Computed values

| formula | symmetry | system | method | remark | result |
|---|---|---|---|---|---|
| monoclinic WO3 | P21/c | S on O's site, site 4e at 0.22 0.04 0.51 | r2SCAN with HSE06 band edges | further charges may be stable | (+4/0) level relative to the valence band maximum 2.33 eV; (+4/0) level's depth below the conduction band minimum 0.57 eV |
| Ag6Mo10O33 | P-1, #2 | Mo monovacancy (V(Mo)), crystallographic site 2i, (x, y, z) = (0.18, -0.0, 0.68) | r2SCAN with HSE06 band edges | further charges may be stable | (−4/−6) level relative to the valence band maximum 2.62 eV; (−4/−6) level's depth below the conduction band minimum 0.50 eV |
| Al4B6O15 | R3 | interstitial B | r2SCAN with HSE06 band edges | further charges may be stable | acceptor ionization energy (0/−1) 4.81 eV; (0/−1) level's depth below the conduction band minimum 2.95 eV |
| monoclinic ZrO2 | - | Mg–Cl defect pair (Mg(Zr)–Cl(O)) | HSE06 | the host may rearrange around Cl_O–Mg_Zr(+1) | (+3/+1) level relative to the valence band maximum 0.67 eV; (+3/+1) level's depth below the conduction band minimum 4.54 eV; (+1/−1) level relative to the valence band maximum 1.19 eV; (+1/−1) level's depth below the conduction band minimum 4.01 eV |